Calculations on tetragonal YCuRh2C (space group P4/mmm) with PET-OMat-S (machine-learned potential) yield a volume of the conventional unit cell of 72.01 Å³, a number of formula units Z of 1 and a volume per atom of 14.40 Å³.
Calculations on triclinic Nb4Ru5Ir (space group P-1) with r²SCAN yield a conventional cell volume (Z = 1) of 154.4 Å³.
With LDA, we obtain for orthorhombic TaWMo (space group Fmm2) a cell volume V (Z = 4) of 190.5 Å³ and a volume per atom of 15.88 Å³.
With GGA-PBEsol, we obtain for monoclinic V2Pd (space group C2/m) a cell volume V (6 atoms) of 80.84 Å³.
Calculations on low-temperature argyrodite Ag8SnSe6 with SCAN (remark: it relaxed far from the starting structure) yield a unit cell volume (Z = 2) of 690.6 Å³ and a volume per atom of 23.02 Å³.
Calculations on C49 HfSi2 with r2SCAN+rVV10 yield a conventional cell volume of 192.8 Å³, a number of atoms in the cell of 12 and a volume per atom of 16.07 Å³.
With GGA-PBEsol, we obtain for monoclinic Ni4GeSi3 (space group Pm) a volume of the conventional unit cell of 97.31 Å³ and a number of formula units Z of 1.
With HSE, we obtain for tetragonal KLiMgSe2 (space group I-4m2) a unit cell volume (10 atoms) of 252.4 Å³.
With r²SCAN, we obtain for Ho2Ir2Si (space group C2/c) a cell volume (Z = 4) of 387.4 Å³ and a volume per atom of 19.37 Å³.
With SCAN, we obtain for monoclinic ordered Rb0.5K0.5O (space group C2/c) a unit cell volume (16 atoms) of 325.8 Å³.
With r²SCAN, we obtain for monoclinic ScGa3Al2N6 (space group Cm) a volume of the unit cell (24 atoms) of 277.6 Å³.
With r²SCAN, we obtain for orthorhombic K2TlCl3 (space group Immm) a volume of the unit cell of 382.8 Å³, a number of formula units Z of 2 and a volume per atom of 31.90 Å³.
Calculations on monoclinic Ni3Cu (space group C2/m) with GGA-PBEsol yield a unit cell volume (8 atoms) of 84.71 Å³.
Calculations on antiperovskite Y3InC with r2SCAN+rVV10 yield a unit cell volume of 117.9 Å³ and a number of formula units Z of 1.
With GGA-PBEsol, we obtain for hexagonal Y3Co2Zn4 (space group P-6) a unit cell volume of 158.7 Å³ and a number of atoms in the cell of 9.
Calculations on tetragonal Ti4CoSb2 (space group I4/mcm) with GGA-PBE yield a cell volume V (28 atoms) of 517.4 Å³.
With r2SCAN+rVV10, we obtain for monoclinic RbMn2AlO6 (space group C2/m) a unit cell volume (Z = 2) of 277.4 Å³ and a volume per atom of 13.87 Å³.
With LDA, we obtain for monoclinic ordered Sn0.25Si0.25Ge0.5 (space group Cm) a cell volume of 568.3 Å³ and a number of atoms in the cell of 24.
With MACE-MPA-0 (machine-learned potential), we obtain for PtCoSi2 (space group P21) a volume of the conventional unit cell of 101.2 Å³ and a number of atoms in the cell of 8.
Calculations on cubic KI (space group Fm-3m) with LDA yield a volume of the unit cell of 312.9 Å³ and a number of atoms in the cell of 8.
Calculations on Na3PS2Se2 (space group P21) with GGA-PBEsol yield a volume of the unit cell (Z = 2) of 356.9 Å³.
With GGA-PBE, we obtain for tetragonal CsSnClI2 (space group P4/mmm) a unit cell volume (5 atoms) of 224.4 Å³ and a volume per atom of 44.88 Å³.
Calculations on hexagonal Mg3In (space group P6_3/mmc) with PET-OMAD-S (machine-learned potential) yield a unit-cell volume of 175.9 Å³ and a number of formula units Z of 2.
Calculations on monoclinic AgCrF5 (space group C2/c) with r²SCAN yield a conventional cell volume of 370.7 Å³, a number of formula units Z of 4 and a volume per atom of 13.24 Å³.
Calculations on cubic ordered Zr0.5Ti0.5V2 (space group F-43m) with r²SCAN yield a conventional cell volume of 374.5 Å³ and a number of atoms in the cell of 24.
Calculations on tetragonal La2NdGa3Al2O12 (space group I4_1/acd) with r²SCAN yield a unit cell volume of 1949 Å³ and a number of atoms in the cell of 160.
With N12, we obtain for tetragonal ordered Zr1.5Ti0.5NbSb (space group I4mm) a volume of the conventional unit cell of 314.8 Å³, a number of atoms in the cell of 16 and a volume per atom of 19.67 Å³.
With r2SCAN+D4, we obtain for LiI3 (space group P-62m) a unit cell volume (4 atoms) of 156.0 Å³.
With LDA, we obtain for hexagonal Mg5Zn (space group P-6m2) a unit cell volume (6 atoms) of 119.6 Å³.
With r²SCAN, we obtain for tetragonal ordered Ta0.5Nb0.5C (space group P4/mmm) a unit-cell volume of 44.72 Å³ and a number of atoms in the cell of 4.
Calculations on Ba3Ni2O5 (space group Pmma) with r2SCAN+U yield a volume of the unit cell of 684.0 Å³ and a number of atoms in the cell of 40.
Calculations on rhombohedral Ga2Al3PBi4 (space group R3m) with LDA yield a conventional cell volume (hexagonal axes) of 866.0 Å³ and a number of atoms in the cell of 30.